Computed values

| Crystal | Symmetry | Case | Functional | E(0/-) - E_VBM [eV] | E_CBM - E(0/-) [eV] | E(-/2-) - E_VBM [eV] | E_CBM - E(-/2-) [eV] | E(2-/4-) - E_VBM [eV] | E_CBM - E(2-/4-) [eV] |
|---|---|---|---|---|---|---|---|---|---|
| KCu4AsS4 | P21 | Cu on As's site | HSE06 hybrid DFT | 0.53 | 1.72 | 1.45 | 0.80 | 2.11 | 0.14 |